Br6 K1 Pu1 Sr1 (space group P-31c, no. 163)
functional: r2SCAN+rVV10
distance to the next valence band of its spin: 0.00 eV
distance to the valence top of the other spin: 1.77 eV

Ge4 Ir3 Mn1 Sr2 (space group P-4m2, no. 115)
functional: r2SCAN
states at the Fermi level per eV per atom of its element (Sr 4d): 0.39
states at the Fermi level per eV per atom of its element (Mn 3d): 0.54
states at the Fermi level per eV per atom of its element (Ir 5d): 0.66
states at the Fermi level per eV per atom of its element (Ge 4s): 0.048
states at the Fermi level per eV per atom of its element (Ge 4p): 0.41

Li1 Mn1 Sb1 (space group P4/nmm, no. 129)
functional: PBEsol
remark: not the ground state
calculated band gap: 0.00 eV

L12 NaPb3
functional: r2SCAN
reflectance (450 nm): 79 %
reflectance (550 nm): 84 %
reflectance (633 nm): 85 %
reflectance (650 nm): 85 %

Bi3 P1 Se3 (space group P21/m, no. 11)
functional: r2SCAN+rVV10
mean Bader basin volume (Bi): 25.2 Å³
mean Bader basin volume (P): 26.4 Å³
mean Bader basin volume (Se): 33.7 Å³

C8H12CuN6O6 (space group P-1)
functional: HSE06
sizes of the largest moments within atomic spheres (Cu): 0.71 μB

Ca2 Ga2 Si2 Sr1 (space group Immm, no. 71)
functional: r2SCAN
states at the Fermi level per eV per atom of its element (Sr 4d): 0.37
states at the Fermi level per eV per atom of its element (Ca 3d): 0.23
states at the Fermi level per eV per atom of its element (Ga 4s): 0.029
states at the Fermi level per eV per atom of its element (Ga 4p): 0.18
states at the Fermi level per eV per atom of its element (Si 3p): 0.15

PdSeF6 (space group R-3)
functional: r2SCAN shifted to the HSE06 gap
onset of direct absorption at 1 per μm: 2.97 eV
calculated onset above band gap: 0.03 eV
onset of direct absorption at 10 per μm: 3.11 eV
direct absorption at 589 nm: 0.00 per μm
efficiency of an ideal solar cell 0.5 μm thick by direct absorption: 4.9 %

Hg1 S1 Se1 Zn1 (space group R3m, no. 160), -0.5% biaxial strain in the (0001) plane
functional: PET-OMAD-S (machine-learned potential)
remark: without LO-TO splitting
highest zone-center phonon: 294 cm-1

Li2MnNpCl8 (space group P2/m), 237Np Mössbauer spectrum
functional: r2SCAN
isomer shift against NpAl2 (Np): -5 mm/s

Pt1 Si2 Y1 (space group Immm, no. 71)
functional: r2SCAN
colour CIELAB (L*): 73
colour CIELAB (a*): -2
colour CIELAB (b*): 0.00
colour CIELAB (C*): 2

Ir2 Nb1 V1 (space group P4/mmm, no. 123)
functional: optB86b-vdW
volume: 14.8 Å³/atom

Au2 Ga2 Sn1 Sr1 (space group P-3m1, no. 164)
functional: r2SCAN
nearest neighbours (Au–Ga): 2.61 Å
nearest neighbours (Au–Sn): 3.06 Å
nearest neighbours (Sr–Ga): 3.31 Å

Ba2 H1 I1 O6 (space group Cm, no. 8)
functional: r2SCAN + spin-orbit coupling
valence spin splitting: 0.00 meV
conduction spin splitting: 0.00 meV

quadruple perovskite CaCu3Mn4O12, at 600 K
functional: r2SCAN+U
isotopically pure lattice thermal conductivity: 7.7 W/(m K)
isochoric heat capacity: 4.10 MJ/(m³ K)
heat capacity weighted anharmonic linewidth percent of frequency: 2.5
cubic forces at classical thermal displacements percent of harmonic: 20

Cd1 Ga4 Sb4 Se1 (space group R3m, no. 160), nitrogen on the selenium site
functional: r2SCAN+rVV10 with HSE06 band edges
transition level above valence band (0/-1): 0.03 eV
transition level below conduction band (0/-1): 0.77 eV